We ran r2SCAN+rVV10 on LuOCl (R-3m) and found that its volume of the conventional unit cell (hexagonal axes) is 328.0 Å³ and its number of formula units Z is 6.
When Ag3Al4Ni (R-3m) is calculated with GGA-PBE, the volume of the conventional unit cell (hexagonal axes, 24 atoms) is 377.4 Å³.
When In2GaN3 (Imm2) is calculated with vdW-DF3-opt2, the volume of the conventional unit cell is 171.5 Å³ and the number of formula units Z is 2.
When EuCu2Al3 (P6/mmm) is calculated with PET-OMat-S (machine-learned potential), the volume of the conventional unit cell is 105.4 Å³ and the number of formula units Z is 1.